{"formula": "SiO2", "sg": "Fd-3m", "xc": "rigid-ion Morse (force field)", "volume of the conventional unit cell [Å³]": 408.3, "number of atoms in the cell": 24}
{"formula": "CaC2-III", "sg": "C2/m", "xc": "DFT-r2SCAN", "unit-cell volume [Å³]": 193.8, "number of atoms in the cell": 12}
{"formula": "Ba2SrSn2O7", "sg": "I4/mmm", "xc": "DFT-r2SCAN", "unit cell volume [Å³]": 362.4, "number of formula units Z": 2}
{"formula": "PbVO3Cl", "sg": "Pnma", "xc": "DFT-r2SCAN", "cell volume (24 atoms) [Å³]": 386.3}
{"formula": "Co7Fe3", "sg": "P3m1", "xc": "DFT-PBE", "cell volume V [Å³]": 111.1, "number of formula units Z": 1, "volume per atom [Å³]": 11.11}
{"formula": "Y2Ni3RhGe4", "sg": "P-4m2", "xc": "DFT-r2SCAN", "unit cell volume (10 atoms) [Å³]": 161.1}
{"formula": "Sc8Hf2N9", "sg": "P-1", "xc": "DFT-r2SCAN", "unit cell volume [Å³]": 229.5, "number of formula units Z": 1, "volume per atom [Å³]": 12.08}
{"formula": "Nb3Ru4Ge4", "sg": "Immm", "xc": "SevenNet-l3i5 (machine-learned potential)", "remark": "doubtful: it relaxed to a cell whose proportions differ from the given one's by over 8%", "cell volume V [Å³]": 348.3, "number of formula units Z": 2}
{"formula": "MnPt5Ge", "sg": "P4/mmm", "xc": "DFT-r2SCAN", "unit cell volume (7 atoms) [Å³]": 110.0}
{"formula": "InCu7O4", "sg": "R-3m", "xc": "DFT-PBE", "volume of the unit cell (hexagonal axes) [Å³]": 523.9, "number of atoms in the cell": 36}
{"formula": "Cu4Mg3Ta2O10", "sg": "C2/m", "xc": "DFT-r2SCAN", "cell volume V [Å³]": 469.3, "number of atoms in the cell": 38}
{"formula": "Ac2ThO4Te", "sg": "P4/mmm", "xc": "DFT-r2SCAN", "unit-cell volume [Å³]": 164.7, "number of formula units Z": 1, "volume per atom [Å³]": 20.59}
{"formula": "Ag2UF8", "sg": "I4/mmm", "xc": "DFT-PBEsol", "unit cell volume [Å³]": 350.2, "number of formula units Z": 2}
{"formula": "YSc2In2N5", "sg": "Cmcm", "xc": "SevenNet-l3i5 (machine-learned potential)", "unit cell volume (Z = 4) [Å³]": 514.5}
{"formula": "ruthenium dioxide (RuO2)", "sg": "P4_2/mnm", "xc": "OFR2", "unit cell volume (6 atoms) [Å³]": 62.15}
{"formula": "PbZnSnTe3", "sg": "Imm2", "xc": "HSEsol", "unit cell volume [Å³]": 348.5, "number of atoms in the cell": 12}
{"formula": "SnGeS2", "sg": "P4/mmm", "xc": "DFT-PBEsol", "cell volume V [Å³]": 85.87, "number of atoms in the cell": 4}
{"formula": "MgMn2MoO6", "sg": "Ibca", "xc": "r2SCAN+U", "unit cell volume [Å³]": 892.0, "number of formula units Z": 8, "volume per atom [Å³]": 11.15}
{"formula": "Fe3Sn2Pb", "sg": "Amm2", "xc": "SevenNet-l3i5 (machine-learned potential)", "cell volume (12 atoms) [Å³]": 228.2}
{"formula": "BaHo2ZnO5", "sg": "Pnma", "xc": "DFT-r2SCAN", "volume of the conventional unit cell [Å³]": 490.0, "number of atoms in the cell": 36, "volume per atom [Å³]": 13.61}
{"formula": "Ge6Se5Te", "sg": "C2/m", "xc": "MACE-MPA-0 (machine-learned potential)", "volume of the unit cell [Å³]": 570.9, "number of formula units Z": 2}
{"formula": "NiZn", "sg": "R-3m", "xc": "DFT-PBE", "unit-cell volume (hexagonal axes, 6 atoms) [Å³]": 73.38}
{"formula": "Rb2ThCl4IBr", "sg": "Cm", "xc": "DFT-r2SCAN", "cell volume V (18 atoms) [Å³]": 654.9}
{"formula": "Sn2SbI", "sg": "P3m1", "xc": "DFT-PBE", "volume of the unit cell [Å³]": 164.3, "number of formula units Z": 1, "volume per atom [Å³]": 41.08}